Simulation summary

DFT (r2SCAN) predicts that TiNiGe (Pnma, #62) has a formation energy of -0.7 eV per atom.
r²SCAN-L gives Ni2CuIn2 (P3m1, #156) a formation energy of -0.1 eV per atom.